CaMnGe (P4/nmm); r²SCAN; electric field gradient Vzz at Ca 0.27 ×10²¹ V/m²; EFG asymmetry (Ca) 0.00; magnitude of e²qQ/h at the Ca site 0.269 MHz; highest pure quadrupole resonance frequency of calcium 0.058 MHz; electric field gradient Vzz at Mn 1.23 ×10²¹ V/m²; EFG asymmetry (Mn) 0.00
tetragonal Ba2YCu3O6 (P4/mmm), neutral Va_Ba, Ba-rich; r²SCAN; unrelaxed defect formation energy 7.64 eV; total moment difference (final − initial) 0.0 μ_B
Cs2CoFeS4 (Fddd); r2SCAN+rVV10; saturation magnetic polarisation Js 0.051 T; DOS spin polarization at EF 100 %
orthorhombic La2TiO5 (001) covered by cubic lead selenide (110); r2SCAN+rVV10 with HSE06 band edges; VBO (PbSe relative to La2TiO5) 2.55 eV
In-Sn compound In2Sn7 (P-31m), (0001) facet, 8.6 Å film; r²SCAN; workfunction 3.75 eV
thallium mercury uranium chloride TlHg2UCl6 (Fm-3m); r2SCAN+U; cell volume per atom 37.1 A^3/atom
Rb2NbO3F (I4mm); LDA (remark: doubtful); electron effective mass 0.40 m_0
Rh-Ir-Zn compound Rh4Ir3Zn (C2/m); r²SCAN; ρλ figure of merit along the worst transport axis 13.1 ×10⁻¹⁶ Ω m²
Ga3BN4 (Cm); r²SCAN; density of states effective mass for electrons 0.28 m_0; conduction band effective density of states Nc at 300 K 3.6e+18 cm^-3; splitting between the lowest and second-lowest conduction bands 1.43 eV; valence-band hole effective mass 0.79 m_0; hole density-of-states effective mass 1.1 m_0; effective density of states for holes at T = 300 K 3e+19 cm^-3
antifluorite Na2Se; rev-vdW-DF2; lattice constant a 6.803 Å; vs expt.: a = 6.81 Å (fluorite, X-ray diffraction)
Ba0.5Sr0.5Zr0.25Ti0.75O3/LaAlxIn1−xO3 (x = 0.5) heterojunction, strained to SrTiO3 (001); a dielectric-dependent hybrid + spin-orbit coupling; VBO (Ba0.5Sr0.5Zr0.25Ti0.75O3 relative to LaAl0.5In0.5O3) 0.317 eV; calculated Eg(Ba0.5Sr0.5Zr0.25Ti0.75O3) 3.615 eV; calculated Eg(LaAl0.5In0.5O3) 6.431 eV
C13H12BrCl2NO5 (P-1); r2SCAN+rVV10; formation energy from the elements -0.26 eV per atom
CsOH (Pnma); r²SCAN; elastic constant C44 7.3 GPa; elastic constant C55 13.8 GPa; elastic constant C66 16.2 GPa
ScGeTe4 (Cmc21); r2SCAN+rVV10; bulk elastic modulus 26 GPa
Mo-Ni compound Mo6Ni7 (R-3m), (01-12) facet; r²SCAN; E_surf 2.72 J/m2
NaLi3B2F10 (C2/m), +1% biaxial strain in the (001) plane, other dimensions held; r²SCAN; calculated direct band gap 8.254 eV